ScPd5Si (P4/mmm, no. 123) by PET-MAD-S 1.6 (machine-learned potential) → shear modulus (Hill average) 54.99 GPa, Young's modulus (Hill average) 145.3 GPa, elastic constant C11 190.8 GPa, elastic constant C12 124.3 GPa, elastic constant C13 94.87 GPa, elastic constant C33 210.2 GPa